r²SCAN predicts that Li3Sc3Ag3AlGa2 (space group Imm2) has a conventional cell volume (24 atoms) of 398.1 Å³.

r²SCAN predicts that Sr2PdZn3 (space group Pmm2) has a conventional cell volume of 147.8 Å³ and a number of atoms in the cell of 6.

SevenNet-l3i5 (machine-learned potential) gives cubic NbN a conventional cell volume (Z = 4) of 88.29 Å³ and a volume per atom of 11.04 Å³.

r2SCAN+rVV10 predicts that PdTl2Pb (space group I4/mcm) has a conventional cell volume (32 atoms) of 795.8 Å³ and a volume per atom of 24.87 Å³.

r2SCAN+U predicts that Ca4MgO5 (space group C2/m) has a conventional cell volume (20 atoms) of 258.4 Å³.

MACE-MPA-0 (machine-learned potential) predicts that SrLi2O2 (space group I4_1/amd) has a conventional cell volume (Z = 4) of 282.1 Å³ and a volume per atom of 14.11 Å³.

AM05 gives cubic BN a conventional cell volume (8 atoms) of 46.88 Å³.

PET-OMAD-S (machine-learned potential) predicts that Pt2Cu (space group Pnma) has a conventional cell volume of 167.6 Å³, a number of formula units Z of 4 and a volume per atom of 13.96 Å³.